Computed values

With HSE12, we obtain for CoIn (C2/m) (remark: another spin order may be lower) a magnetic moment of 1.90 μB per formula unit.
Calculations on Sr2ZnPtO6 (I4/m) with DFT (r2SCAN) yield a total magnetic moment of 2.0 μB per formula unit.
Calculations on Ni2CoMoO6 (Cc) with r²SCAN+U yield a magnetic moment per formula unit of 0.00 μB.
With r²SCAN+rVV10, we obtain for K2S (Fm-3m) a magnetic moment per formula unit of 0.00 μB.
With DFT (r2SCAN), we obtain for Sr2IrN2 (I4/mmm) a net magnetic moment of 0.00 μB/formula unit.
Calculations on Zr3Ta2AlC (Fd-3m) with DFT-PBEsol yield a total magnetic moment per formula unit of 0.00 μB.
Calculations on PBrCl3 (Cm) with r²SCAN+D4 yield a magnetic moment of 0.00 μB/formula unit.
With PBE0, we obtain for C1b MnPtSn a net magnetic moment of 4.4 μB/formula unit.